Simulation summary

Zr2Co3Si (space group P63/mmc) was studied in r²SCAN, where its abs. cross section per particle volume (small sphere in water, 400–700 nm) equals 12 μm²/μm³ and its abs. cross section per particle volume (small sphere in water, 700–1350 nm) equals 3.5 μm²/μm³. Within r2SCAN+rVV10, tetragonal LaBiSe (space group P4/nmm) is found to have an ε1 at 633 nm of 3.9 and an Im(ε) at 633 nm of 4.8.